Calculated properties

| formula | symmetry | functional | result |
|---|---|---|---|
| Ga3Co6Fe | P21/m | r2SCAN | bare plasma frequency ωpl 4.43 eV; root-mean-square Fermi velocity 5.73 ×10⁵ m/s; resistivity–mean free path product (ρλ) 16.8 ×10⁻¹⁶ Ω m²; minimum unscreened plasma frequency 4.10 eV; largest principal plasma frequency 4.74 eV; ρλ along the most favorable axis 14.4 ×10⁻¹⁶ Ω m² |
| AlNiY | Pnma | r2SCAN | bare plasma frequency ωpl 3.22 eV; root-mean-square Fermi velocity 3.72 ×10⁵ m/s; resistivity–mean free path product (ρλ) 19.6 ×10⁻¹⁶ Ω m²; minimum unscreened plasma frequency 2.62 eV; largest principal plasma frequency 3.63 eV; ρλ along the most favorable axis 16.4 ×10⁻¹⁶ Ω m² |
| W2V5Nb2 | P-1 | r2SCAN | bare plasma frequency ωpl 3.96 eV; root-mean-square Fermi velocity 2.98 ×10⁵ m/s; resistivity–mean free path product (ρλ) 10.3 ×10⁻¹⁶ Ω m²; minimum unscreened plasma frequency 3.49 eV; largest principal plasma frequency 4.42 eV; ρλ along the most favorable axis 8.40 ×10⁻¹⁶ Ω m² |
| Y4PS3 | I4/mmm | r2SCAN | bare plasma frequency ωpl 5.36 eV; root-mean-square Fermi velocity 7.91 ×10⁵ m/s; resistivity–mean free path product (ρλ) 14.4 ×10⁻¹⁶ Ω m²; minimum unscreened plasma frequency 3.97 eV; largest principal plasma frequency 5.93 eV; ρλ along the most favorable axis 12.1 ×10⁻¹⁶ Ω m² |
| ErGa2 | P6/mmm | r2SCAN | bare plasma frequency ωpl 5.04 eV; root-mean-square Fermi velocity 7.47 ×10⁵ m/s; resistivity–mean free path product (ρλ) 15.0 ×10⁻¹⁶ Ω m²; minimum unscreened plasma frequency 4.38 eV; largest principal plasma frequency 5.34 eV; ρλ along the most favorable axis 13.8 ×10⁻¹⁶ Ω m² |
| Ga12PdEr4 | Im-3m | r2SCAN | bare plasma frequency ωpl 3.54 eV; root-mean-square Fermi velocity 6.60 ×10⁵ m/s; resistivity–mean free path product (ρλ) 28.2 ×10⁻¹⁶ Ω m² |
| Dy5S7 | C2/m | r2SCAN | bare plasma frequency ωpl 2.21 eV; root-mean-square Fermi velocity 6.20 ×10⁵ m/s; resistivity–mean free path product (ρλ) 63.9 ×10⁻¹⁶ Ω m²; minimum unscreened plasma frequency 0.97 eV; largest principal plasma frequency 3.36 eV; ρλ along the most favorable axis 28.4 ×10⁻¹⁶ Ω m² |
| Zn2Ni3Sr | P6/mmm | r2SCAN | bare plasma frequency ωpl 4.56 eV; root-mean-square Fermi velocity 5.04 ×10⁵ m/s; resistivity–mean free path product (ρλ) 13.0 ×10⁻¹⁶ Ω m²; minimum unscreened plasma frequency 3.07 eV; largest principal plasma frequency 6.59 eV; ρλ along the most favorable axis 7.36 ×10⁻¹⁶ Ω m² |
| RuNiMg2As2 | Ibam | r2SCAN | bare plasma frequency ωpl 2.83 eV; root-mean-square Fermi velocity 3.10 ×10⁵ m/s; resistivity–mean free path product (ρλ) 21.2 ×10⁻¹⁶ Ω m²; minimum unscreened plasma frequency 2.74 eV; largest principal plasma frequency 2.97 eV; ρλ along the most favorable axis 19.1 ×10⁻¹⁶ Ω m² |
| VHfBa2S6 | Fm-3m | r2SCAN | bare plasma frequency ωpl 1.93 eV; root-mean-square Fermi velocity 2.28 ×10⁵ m/s; resistivity–mean free path product (ρλ) 32.7 ×10⁻¹⁶ Ω m²; transport spin polarisation 97 % |
| ZnPdIrLa2 | P4/nmm | r2SCAN | bare plasma frequency ωpl 3.29 eV; root-mean-square Fermi velocity 4.56 ×10⁵ m/s; resistivity–mean free path product (ρλ) 23.8 ×10⁻¹⁶ Ω m²; minimum unscreened plasma frequency 1.67 eV; largest principal plasma frequency 3.85 eV; ρλ along the most favorable axis 18.6 ×10⁻¹⁶ Ω m² |
| RbAmS4 | P4/nbm | r²SCAN+rVV10 | bare plasma frequency ωpl 0.71 eV; root-mean-square Fermi velocity 0.99 ×10⁵ m/s; resistivity–mean free path product (ρλ) 115 ×10⁻¹⁶ Ω m²; minimum unscreened plasma frequency 0.08 eV; largest principal plasma frequency 0.87 eV; ρλ along the most favorable axis 77.9 ×10⁻¹⁶ Ω m² |
| Pd5CaSi | P4/mmm | r2SCAN | bare plasma frequency ωpl 4.13 eV; root-mean-square Fermi velocity 7.09 ×10⁵ m/s; resistivity–mean free path product (ρλ) 20.8 ×10⁻¹⁶ Ω m²; minimum unscreened plasma frequency 4.02 eV; largest principal plasma frequency 4.33 eV; ρλ along the most favorable axis 17.8 ×10⁻¹⁶ Ω m² |
| ZnCa2Ge3 | Pmm2 | r2SCAN | bare plasma frequency ωpl 4.15 eV; root-mean-square Fermi velocity 7.22 ×10⁵ m/s; resistivity–mean free path product (ρλ) 22.1 ×10⁻¹⁶ Ω m²; minimum unscreened plasma frequency 2.94 eV; largest principal plasma frequency 5.45 eV; ρλ along the most favorable axis 14.7 ×10⁻¹⁶ Ω m² |
| U2NaCs3Se6 | C2/m | r²SCAN+rVV10 | bare plasma frequency ωpl 0.34 eV; root-mean-square Fermi velocity 1.10 ×10⁵ m/s; resistivity–mean free path product (ρλ) 490 ×10⁻¹⁶ Ω m²; minimum unscreened plasma frequency 0.06 eV; largest principal plasma frequency 0.47 eV; ρλ along the most favorable axis 267 ×10⁻¹⁶ Ω m² |
| In2Ca5Si2 | Cmce | r2SCAN | bare plasma frequency ωpl 2.13 eV; root-mean-square Fermi velocity 2.82 ×10⁵ m/s; resistivity–mean free path product (ρλ) 36.8 ×10⁻¹⁶ Ω m²; minimum unscreened plasma frequency 1.43 eV; largest principal plasma frequency 2.55 eV; ρλ along the most favorable axis 27.0 ×10⁻¹⁶ Ω m² |